DFT results

| formula | space group | system | method | V/N [A^3/atom] |
|---|---|---|---|---|
| BaSc2Te4O12 | #2 | [100] axis strained uniaxially by -2.4% | GGA-PBEsol | 16.5 |
| Sn5S6 | #2 | - | r²SCAN | 27.2 |
| SrCa2GaO | #123 | - | r²SCAN | 23.5 |
| quadruple perovskite HoCu3Mn4O12 | - | - | r²SCAN+U | 9.5 |
| Y4ZnAl | #123 | - | r²SCAN | 26.7 |
| MnAs2S4 | #12 | - | r²SCAN+rVV10 | 21.2 |
| Ba5Mg | #12 | - | HISS | 59.9 |
| In5Ti2Cl12 | #12 | - | r²SCAN+U+rVV10 | 26.2 |
| AcScPuO6 | P-31c | - | r²SCAN+U | 15.7 |
| ErHBrCl | #164 | - | r²SCAN+rVV10 | 20.1 |
| Ta6CrPt | #139 | - | r²SCAN | 16.9 |
| Mg2Al3Si2 | C2/m | - | r²SCAN | 17.6 |